Calculated properties

hexagonal Sr-Pd compound SrPd5 (space group No. 191); PET-OMAD-S (machine-learned potential); lowest zone-center optical phonon frequency (negative if imaginary) 66.05 cm-1; average linear thermal expansion coefficient at 300 K 11.73 ppm/°C; Grüneisen constant γ at 300 K 1.985; constant-pressure heat capacity (Cp) at 300 K 146.70 J/(mol K); entropy (298.15 K) 230.58 J/(mol K)
TiTa4Fe5 (space group P4/mmm); r²SCAN; E_above_hull 43 meV per atom; energy of cohesion 6.06 eV atom⁻¹; total DOS at the Fermi energy 0.61 per eV per atom; Sommerfeld parameter γ from the bare DOS at EF 14.4 mJ/(mol K²); ρ 12.35 g/cc; formation energy per atom including spin-orbit coupling -0.092 eV atom⁻¹
monoclinic Mg-Pd-Au compound Mg2Pd2Au (space group No. 12); r²SCAN; E_above_hull 81 meV per atom; energy of cohesion 3.57 eV atom⁻¹; total DOS at the Fermi energy 0.32 per eV per atom; Sommerfeld parameter γ from the bare DOS at EF 3.80 mJ/(mol K²); ρ 9.37 g/cc; formation energy per atom including spin-orbit coupling -0.565 eV atom⁻¹
orthorhombic Rh-Ag-Zn compound Rh2AgZn3 (space group No. 65); r²SCAN; E_above_hull 0.0 meV per atom; energy of cohesion 3.40 eV atom⁻¹; total DOS at the Fermi energy 0.14 per eV per atom; Sommerfeld parameter γ from the bare DOS at EF 1.98 mJ/(mol K²); ρ 10.16 g/cc